[r2SCAN+rVV10] Ta2NiSe4S2 [C2/m]: shear elastic modulus = 23.1 GPa, Young's modulus = 59.1 GPa, negative ratio of transverse to axial strain = 0.28, density ρ = 7.14 g/cm3, hydrostatic bulk modulus = 34.0 GPa, universal elastic anisotropy index = 4.8